DFT results

According to DFT (r2SCAN), Fe6Pd12Zn [R-3] has an energy above hull (E_hull) of 42 meV/atom, a cohesive energy per atom of 4.30 eV/atom, a DOS at E_F of 0.61 per eV per atom, an unrenormalised electronic heat capacity coefficient of 27.4 mJ/(mol K²) and a crystallographic density D_x of 10.35 g/cm^3.